Simulation summary

crystal  space group  functional  result
NbWAl10  P312  DFT-PBE  cell volume V (Z = 1) 190.5 Å³
NaLiZnO2  P3m1  vdW-DF  cell volume (5 atoms) 58.00 Å³; volume per atom 11.60 Å³